DFT results

r2SCAN+rVV10 run on Rb2CuRhF6 in No. 225 finished: mass density = 5.32 g/cm3, cohesion energy = 4.01 eV atom⁻¹